Simulation summary

Within r²SCAN, orthorhombic CuCo3Sn2S8 (space group Imm2) is found to have a vibrational entropy (50 K) of 25 J/(mol K), a vibrational entropy (100 K) of 98 J/(mol K), a vibrational entropy (200 K) of 251 J/(mol K), a vibrational entropy (298 K) of 367 J/(mol K), a vibrational entropy (600 K) of 596 J/(mol K) and a vibrational entropy (1000 K) of 771 J/(mol K).
Within r²SCAN, SrMgGe (space group P4/nmm) is found to have a vibrational entropy (50 K) of 11.7 J/(mol K), a vibrational entropy (100 K) of 38.4 J/(mol K), a vibrational entropy (200 K) of 80.1 J/(mol K), a vibrational entropy (298 K) of 107.7 J/(mol K), a vibrational entropy (600 K) of 158.4 J/(mol K) and a vibrational entropy (1000 K) of 196.5 J/(mol K).
cubic TiFeIrAl (space group F-43m) was studied in r²SCAN, where its vibrational entropy (50 K) equals 4.0 J/(mol K), its vibrational entropy (100 K) equals 20.4 J/(mol K), its vibrational entropy (200 K) equals 61.6 J/(mol K), its vibrational entropy (298 K) equals 94.4 J/(mol K), its vibrational entropy (600 K) equals 159.2 J/(mol K) and its vibrational entropy (1000 K) equals 209.2 J/(mol K).
Within r²SCAN, Na3AlP2 (space group Ibam) is found to have a vibrational entropy (50 K) of 16.8 J/(mol K), a vibrational entropy (100 K) of 57.0 J/(mol K), a vibrational entropy (200 K) of 129.6 J/(mol K), a vibrational entropy (298 K) of 181.8 J/(mol K), a vibrational entropy (600 K) of 281.4 J/(mol K) and a vibrational entropy (1000 K) of 356.4 J/(mol K).
Within r2SCAN+rVV10, trigonal ordered Mg0.5Cd0.5Te (space group P3m1) is found to have a vibrational entropy (50 K) of 18.2 J/(mol K), a vibrational entropy (100 K) of 38.8 J/(mol K), a vibrational entropy (200 K) of 67.6 J/(mol K), a vibrational entropy (298 K) of 86.2 J/(mol K), a vibrational entropy (600 K) of 120.2 J/(mol K) and a vibrational entropy (1000 K) of 145.6 J/(mol K).
MgCd4Se5 (space group I-4) was studied in r2SCAN+rVV10, where its vibrational entropy (50 K) equals 77 J/(mol K), its vibrational entropy (100 K) equals 174 J/(mol K), its vibrational entropy (200 K) equals 316 J/(mol K), its vibrational entropy (298 K) equals 409 J/(mol K), its vibrational entropy (600 K) equals 579 J/(mol K) and its vibrational entropy (1000 K) equals 705 J/(mol K).
Within r2SCAN+U, hexagonal Li8CoO6 (space group P63cm) is found to have a vibrational entropy (50 K) of 4 J/(mol K), a vibrational entropy (100 K) of 30 J/(mol K), a vibrational entropy (200 K) of 118 J/(mol K), a vibrational entropy (298 K) of 212 J/(mol K), a vibrational entropy (600 K) of 429 J/(mol K) and a vibrational entropy (1000 K) of 609 J/(mol K).
Within r²SCAN, tetragonal Pu2Pd2In (space group P4/mbm) is found to have a vibrational entropy (50 K) of 48.5 J/(mol K), a vibrational entropy (100 K) of 114.5 J/(mol K), a vibrational entropy (200 K) of 195.0 J/(mol K), a vibrational entropy (298 K) of 243.5 J/(mol K), a vibrational entropy (600 K) of 330.0 J/(mol K) and a vibrational entropy (1000 K) of 393.5 J/(mol K).
tetragonal Ba2CrMoO6 (space group I4/mmm) was studied in r2SCAN+U, where its vibrational entropy (50 K) equals 12 J/(mol K), its vibrational entropy (100 K) equals 49 J/(mol K), its vibrational entropy (200 K) equals 135 J/(mol K), its vibrational entropy (298 K) equals 208 J/(mol K), its vibrational entropy (600 K) equals 363 J/(mol K) and its vibrational entropy (1000 K) equals 485 J/(mol K).
Within r2SCAN+U, orthorhombic PbCrO(BO3) (space group Pnma) is found to have a vibrational entropy (50 K) of 11.9 J/(mol K), a vibrational entropy (100 K) of 35.0 J/(mol K), a vibrational entropy (200 K) of 81.9 J/(mol K), a vibrational entropy (298 K) of 123.9 J/(mol K), a vibrational entropy (600 K) of 219.1 J/(mol K) and a vibrational entropy (1000 K) of 300.3 J/(mol K).
Within r2SCAN+rVV10, orthorhombic BaCaZnBi2 (space group Cmc21) is found to have a vibrational entropy (50 K) of 45.5 J/(mol K), a vibrational entropy (100 K) of 106.5 J/(mol K), a vibrational entropy (200 K) of 184.0 J/(mol K), a vibrational entropy (298 K) of 232.5 J/(mol K), a vibrational entropy (600 K) of 318.5 J/(mol K) and a vibrational entropy (1000 K) of 382.0 J/(mol K).
Within r²SCAN, orthorhombic Ca5Si2O8(SO4) (space group Pnma) is found to have a vibrational entropy (50 K) of 22 J/(mol K), a vibrational entropy (100 K) of 90 J/(mol K), a vibrational entropy (200 K) of 236 J/(mol K), a vibrational entropy (298 K) of 362 J/(mol K), a vibrational entropy (600 K) of 642 J/(mol K) and a vibrational entropy (1000 K) of 878 J/(mol K).
Within r2SCAN+U, MgVO3 (space group Cmcm) is found to have a vibrational entropy (50 K) of 4.5 J/(mol K), a vibrational entropy (100 K) of 17.5 J/(mol K), a vibrational entropy (200 K) of 51.0 J/(mol K), a vibrational entropy (298 K) of 82.5 J/(mol K), a vibrational entropy (600 K) of 154.0 J/(mol K) and a vibrational entropy (1000 K) of 214.0 J/(mol K).
Within r2SCAN+rVV10, monoclinic CdSnSbAs (space group Cc) is found to have a vibrational entropy (50 K) of 32.4 J/(mol K), a vibrational entropy (100 K) of 73.2 J/(mol K), a vibrational entropy (200 K) of 131.6 J/(mol K), a vibrational entropy (298 K) of 168.8 J/(mol K), a vibrational entropy (600 K) of 237.2 J/(mol K) and a vibrational entropy (1000 K) of 288.0 J/(mol K).
hexagonal U2OsAl3 (space group P63/mmc) was studied in r²SCAN, where its vibrational entropy (50 K) equals 25.2 J/(mol K), its vibrational entropy (100 K) equals 70.8 J/(mol K), its vibrational entropy (200 K) equals 145.8 J/(mol K), its vibrational entropy (298 K) equals 198.0 J/(mol K), its vibrational entropy (600 K) equals 298.2 J/(mol K) and its vibrational entropy (1000 K) equals 373.2 J/(mol K).
tetragonal K5Pr4Si4O16F (space group I-4) was studied in r²SCAN, where its vibrational entropy (50 K) equals 39 J/(mol K), its vibrational entropy (100 K) equals 168 J/(mol K), its vibrational entropy (200 K) equals 426 J/(mol K), its vibrational entropy (298 K) equals 630 J/(mol K), its vibrational entropy (600 K) equals 1071 J/(mol K) and its vibrational entropy (1000 K) equals 1431 J/(mol K).
Within r²SCAN, tetragonal LiTlO2 (space group I41/amd) is found to have a vibrational entropy (50 K) of 16.4 J/(mol K), a vibrational entropy (100 K) of 42.0 J/(mol K), a vibrational entropy (200 K) of 86.0 J/(mol K), a vibrational entropy (298 K) of 118.8 J/(mol K), a vibrational entropy (600 K) of 183.2 J/(mol K) and a vibrational entropy (1000 K) of 233.2 J/(mol K).
Within r²SCAN, YSc2N3 (space group Immm) is found to have a vibrational entropy (50 K) of 2.4 J/(mol K), a vibrational entropy (100 K) of 18.6 J/(mol K), a vibrational entropy (200 K) of 65.4 J/(mol K), a vibrational entropy (298 K) of 108.0 J/(mol K), a vibrational entropy (600 K) of 199.8 J/(mol K) and a vibrational entropy (1000 K) of 273.0 J/(mol K).
Within r2SCAN+rVV10, orthorhombic GeAsSe (space group Pnna) is found to have a vibrational entropy (50 K) of 16.5 J/(mol K), a vibrational entropy (100 K) of 41.1 J/(mol K), a vibrational entropy (200 K) of 80.4 J/(mol K), a vibrational entropy (298 K) of 107.4 J/(mol K), a vibrational entropy (600 K) of 158.1 J/(mol K) and a vibrational entropy (1000 K) of 195.9 J/(mol K).
Within r2SCAN+rVV10, Cd3Se2S (space group Cc) is found to have a vibrational entropy (50 K) of 48.0 J/(mol K), a vibrational entropy (100 K) of 105.6 J/(mol K), a vibrational entropy (200 K) of 189.6 J/(mol K), a vibrational entropy (298 K) of 245.4 J/(mol K), a vibrational entropy (600 K) of 347.4 J/(mol K) and a vibrational entropy (1000 K) of 423.0 J/(mol K).
monoclinic SiAs (space group C2/m) was studied in r2SCAN+rVV10, where its vibrational entropy (50 K) equals 5.2 J/(mol K), its vibrational entropy (100 K) equals 16.2 J/(mol K), its vibrational entropy (200 K) equals 36.8 J/(mol K), its vibrational entropy (298 K) equals 52.8 J/(mol K), its vibrational entropy (600 K) equals 85.0 J/(mol K) and its vibrational entropy (1000 K) equals 109.8 J/(mol K).
Within r2SCAN+rVV10, orthorhombic ordered CaTe0.8S0.2 (space group Immm) is found to have a vibrational entropy (50 K) of 9.8 J/(mol K), a vibrational entropy (100 K) of 28.8 J/(mol K), a vibrational entropy (200 K) of 57.6 J/(mol K), a vibrational entropy (298 K) of 76.4 J/(mol K), a vibrational entropy (600 K) of 110.4 J/(mol K) and a vibrational entropy (1000 K) of 135.8 J/(mol K).
orthorhombic YbIn2Se4 (space group Cccm) was studied in r2SCAN+rVV10, where its vibrational entropy (50 K) equals 55.3 J/(mol K), its vibrational entropy (100 K) equals 131.6 J/(mol K), its vibrational entropy (200 K) equals 235.9 J/(mol K), its vibrational entropy (298 K) equals 301.7 J/(mol K), its vibrational entropy (600 K) equals 422.1 J/(mol K) and its vibrational entropy (1000 K) equals 510.3 J/(mol K).
triclinic K2SnSe3 (space group P-1) was studied in r2SCAN+rVV10, where its vibrational entropy (50 K) equals 51.0 J/(mol K), its vibrational entropy (100 K) equals 117.6 J/(mol K), its vibrational entropy (200 K) equals 207.0 J/(mol K), its vibrational entropy (298 K) equals 264.0 J/(mol K), its vibrational entropy (600 K) equals 366.6 J/(mol K) and its vibrational entropy (1000 K) equals 442.8 J/(mol K).